First-principles data

magnesium iron oxide MgFe2O4 [Cmcm] / r²SCAN+U / rms displacement of Mg along the a axis at 298 K 0.075 Å / square root of the b-axis mean-square displacement of Mg at 298 K 0.077 Å / √⟨u_c²⟩ of Mg at 298 K 0.145 Å / rms displacement of Fe along the a axis at 298 K 0.066 Å / square root of the b-axis mean-square displacement of Fe at 298 K 0.065 Å / √⟨u_c²⟩ of Fe at 298 K 0.066 Å
SrTiSi2O7 [Cmcm] / r2SCAN / rms displacement of Si along the a axis at 298 K 0.066 Å / square root of the b-axis mean-square displacement of Si at 298 K 0.074 Å / √⟨u_c²⟩ of Si at 298 K 0.062 Å / rms displacement of O along the a axis at 298 K 0.097 Å / square root of the b-axis mean-square displacement of O at 298 K 0.096 Å / √⟨u_c²⟩ of O at 298 K 0.099 Å
intermetallic Nb3Au2 [I4/mmm] / r2SCAN / √⟨u_c²⟩ of Nb at 298 K 0.064 Å / 298 K rms displacement ⟨u_⊥c²⟩^(1/2) of niobium atoms 0.064 Å / √⟨u_c²⟩ of Au at 298 K 0.071 Å / 298 K rms displacement ⟨u_⊥c²⟩^(1/2) of gold atoms 0.078 Å
yttrium nickel silicide YNi4Si [Cmmm] / r2SCAN / rms displacement of Y along the a axis at 298 K 0.069 Å / square root of the b-axis mean-square displacement of Y at 298 K 0.073 Å / √⟨u_c²⟩ of Y at 298 K 0.084 Å / rms displacement of Ni along the a axis at 298 K 0.077 Å / square root of the b-axis mean-square displacement of Ni at 298 K 0.076 Å / √⟨u_c²⟩ of Ni at 298 K 0.065 Å
GeIrTe [P21/c] / r2SCAN / rms displacement of Te along the a axis at 298 K 0.061 Å / square root of the b-axis mean-square displacement of Te at 298 K 0.059 Å / √⟨u_c²⟩ of Te at 298 K 0.061 Å
Sr2EuCu2GaO7 [Ima2] / r2SCAN / rms displacement of O along the a axis at 298 K 0.093 Å / square root of the b-axis mean-square displacement of O at 298 K 0.090 Å / √⟨u_c²⟩ of O at 298 K 0.088 Å
La2(HPO3)3·2H2O [P-1] / r2SCAN / rms displacement of La along the a axis at 298 K 0.099 Å / square root of the b-axis mean-square displacement of La at 298 K 0.093 Å / √⟨u_c²⟩ of La at 298 K 0.091 Å / rms displacement of H along the a axis at 298 K 0.183 Å / square root of the b-axis mean-square displacement of H at 298 K 0.216 Å / √⟨u_c²⟩ of H at 298 K 0.225 Å
Ag6CrSiO8 [I41/amd] / r2SCAN / √⟨u_c²⟩ of O at 298 K 0.124 Å / 298 K rms displacement ⟨u_⊥c²⟩^(1/2) of oxygen atoms 0.119 Å
barium lutetium sulfide BaLu2S4 [Pnma] / r2SCAN / rms displacement of Ba along the a axis at 298 K 0.091 Å / square root of the b-axis mean-square displacement of Ba at 298 K 0.085 Å / √⟨u_c²⟩ of Ba at 298 K 0.096 Å / rms displacement of Lu along the a axis at 298 K 0.086 Å / square root of the b-axis mean-square displacement of Lu at 298 K 0.079 Å / √⟨u_c²⟩ of Lu at 298 K 0.082 Å
C2H3N [Cmc21] / r²SCAN+rVV10 / rms displacement of C along the a axis at 298 K 0.175 Å / square root of the b-axis mean-square displacement of C at 298 K 0.170 Å / √⟨u_c²⟩ of C at 298 K 0.174 Å / rms displacement of H along the a axis at 298 K 0.250 Å / square root of the b-axis mean-square displacement of H at 298 K 0.235 Å / √⟨u_c²⟩ of H at 298 K 0.243 Å
monoclinic ZnWO4 / r2SCAN / rms displacement of Zn along the a axis at 298 K 0.082 Å / square root of the b-axis mean-square displacement of Zn at 298 K 0.096 Å / rms displacement of W along the a axis at 298 K 0.071 Å
manganese chromium selenide MnCr2Se4 [C2/m] / r2SCAN / rms displacement of Se along the a axis at 298 K 0.089 Å / square root of the b-axis mean-square displacement of Se at 298 K 0.082 Å / √⟨u_c²⟩ of Se at 298 K 0.082 Å
cadmium selenide CdSe [P63/m] / r²SCAN+rVV10 / √⟨u_c²⟩ of Cd at 298 K 0.185 Å / 298 K rms displacement ⟨u_⊥c²⟩^(1/2) of cadmium atoms 0.206 Å / √⟨u_c²⟩ of Se at 298 K 0.155 Å / 298 K rms displacement ⟨u_⊥c²⟩^(1/2) of selenium atoms 0.197 Å
Gd2HfO5 [Pnma] / r2SCAN / rms displacement of Gd along the a axis at 298 K 0.068 Å / square root of the b-axis mean-square displacement of Gd at 298 K 0.064 Å / √⟨u_c²⟩ of Gd at 298 K 0.066 Å / rms displacement of Hf along the a axis at 298 K 0.058 Å / square root of the b-axis mean-square displacement of Hf at 298 K 0.057 Å / √⟨u_c²⟩ of Hf at 298 K 0.060 Å
KFe3(SeO4)2(OH)6 [R-3m] / r²SCAN+U / √⟨u_c²⟩ of K at 298 K 0.103 Å / 298 K rms displacement ⟨u_⊥c²⟩^(1/2) of potassium atoms 0.127 Å / √⟨u_c²⟩ of Fe at 298 K 0.092 Å / 298 K rms displacement ⟨u_⊥c²⟩^(1/2) of iron atoms 0.076 Å / √⟨u_c²⟩ of H at 298 K 0.182 Å / 298 K rms displacement ⟨u_⊥c²⟩^(1/2) of hydrogen atoms 0.142 Å
manganese zirconium selenide MnZrSe3 [C2/m] / r2SCAN / rms displacement of Mn along the a axis at 298 K 0.137 Å / square root of the b-axis mean-square displacement of Mn at 298 K 0.136 Å / √⟨u_c²⟩ of Mn at 298 K 0.135 Å / rms displacement of Zr along the a axis at 298 K 0.109 Å / square root of the b-axis mean-square displacement of Zr at 298 K 0.119 Å / √⟨u_c²⟩ of Zr at 298 K 0.113 Å
Cd2ZrF8·6H2O [C2/c] / r²SCAN+rVV10 / rms displacement of Cd along the a axis at 298 K 0.104 Å / square root of the b-axis mean-square displacement of Cd at 298 K 0.111 Å / √⟨u_c²⟩ of Cd at 298 K 0.119 Å / rms displacement of Zr along the a axis at 298 K 0.084 Å / square root of the b-axis mean-square displacement of Zr at 298 K 0.089 Å / √⟨u_c²⟩ of Zr at 298 K 0.099 Å
Sr2CaAlO4F [Fmmm] / r2SCAN / rms displacement of Al along the a axis at 298 K 0.070 Å / square root of the b-axis mean-square displacement of Al at 298 K 0.068 Å / √⟨u_c²⟩ of Al at 298 K 0.057 Å / rms displacement of O along the a axis at 298 K 0.102 Å / square root of the b-axis mean-square displacement of O at 298 K 0.103 Å / √⟨u_c²⟩ of O at 298 K 0.086 Å
strontium calcium silver phosphide SrCaAg2P2 [P-3m1] / r2SCAN / √⟨u_c²⟩ of Sr at 298 K 0.093 Å / 298 K rms displacement ⟨u_⊥c²⟩^(1/2) of strontium atoms 0.100 Å / √⟨u_c²⟩ of Ca at 298 K 0.096 Å / 298 K rms displacement ⟨u_⊥c²⟩^(1/2) of calcium atoms 0.110 Å / √⟨u_c²⟩ of Ag at 298 K 0.124 Å / 298 K rms displacement ⟨u_⊥c²⟩^(1/2) of silver atoms 0.098 Å
nickel hafnium sulfide NiHf2S4 [Cm] / r2SCAN / rms displacement of Ni along the a axis at 298 K 0.084 Å / square root of the b-axis mean-square displacement of Ni at 298 K 0.085 Å / √⟨u_c²⟩ of Ni at 298 K 0.092 Å / rms displacement of Hf along the a axis at 298 K 0.080 Å / square root of the b-axis mean-square displacement of Hf at 298 K 0.072 Å / √⟨u_c²⟩ of Hf at 298 K 0.072 Å
Na3Al(HPO4)(PO4)(OH) [C2/m] / r2SCAN / rms displacement of Na along the a axis at 298 K 0.149 Å / square root of the b-axis mean-square displacement of Na at 298 K 0.134 Å / √⟨u_c²⟩ of Na at 298 K 0.171 Å / rms displacement of Al along the a axis at 298 K 0.077 Å / square root of the b-axis mean-square displacement of Al at 298 K 0.066 Å / √⟨u_c²⟩ of Al at 298 K 0.079 Å
HP2-SiS2 / r2SCAN / rms displacement of Si along the a axis at 298 K 0.106 Å / square root of the b-axis mean-square displacement of Si at 298 K 0.108 Å / √⟨u_c²⟩ of Si at 298 K 0.110 Å / rms displacement of S along the a axis at 298 K 0.116 Å / square root of the b-axis mean-square displacement of S at 298 K 0.120 Å / √⟨u_c²⟩ of S at 298 K 0.129 Å
indium gallium nitride InGaN2 [Pmc21] / r2SCAN / rms displacement of N along the a axis at 298 K 0.069 Å / square root of the b-axis mean-square displacement of N at 298 K 0.068 Å / √⟨u_c²⟩ of N at 298 K 0.069 Å